Simulation summary

ScPt₃(111) on a hexagonal MoTe₂(0001) substrate was studied in r2SCAN+rVV10 with HSE06 band edges (remark: this method failed a lab check: a barrier's change between two metals on one substrate), where its electron barrier equals 0.42 eV and its hole barrier equals 0.79 eV.